First-principles data

1. orthorhombic Hf3NbCN3 [Pmm2, #25]: PET-OMAD-S (machine-learned potential) volume of the conventional unit cell 90.87 Å³, number of atoms in the cell 8, volume per atom 11.36 Å³
2. BeHg3Te4 [P-43m]: r2SCAN meta-GGA cell volume 254.3 Å³, number of atoms in the cell 8
3. orthorhombic Hf2ZrGa3 [Cmmm, #65]: PET-OMat-S (machine-learned potential) unit-cell volume 222.6 Å³, number of formula units Z 2
4. trigonal In3GaAs4 [P3m1, #156]: PET-OMat-S+D3(BJ) (machine-learned potential) cell volume V (8 atoms) 217.6 Å³
5. alpha-KHF2: optB86b-vdW unit cell volume 214.7 Å³, number of atoms in the cell 16
6. cubic LiNi3B [Pm-3m, #221]: r2SCAN meta-GGA unit cell volume 53.65 Å³, number of formula units Z 1, volume per atom 10.73 Å³
7. orthorhombic TaPt2Cu [Pmmm, #47]: OFR2 cell volume 58.82 Å³, number of formula units Z 1
8. K3PtH6 [Fm-3m]: r2SCAN meta-GGA unit cell volume (40 atoms) 628.0 Å³
9. CsRb2AsF6 [R3]: HSE06 hybrid DFT unit-cell volume (hexagonal axes) 644.0 Å³, number of atoms in the cell 30
10. trigonal LaScAg2Cd2As4 [P3m1, #156]: DFT (PBEsol) volume of the conventional unit cell 438.2 Å³, number of atoms in the cell 20
11. orthorhombic BaYCuTe3 [Cmcm, #63]: r²SCAN+rVV10 volume of the conventional unit cell (Z = 4) 740.6 Å³
12. rock-salt BP: DFT (PBE) unit-cell volume 80.72 Å³, number of formula units Z 4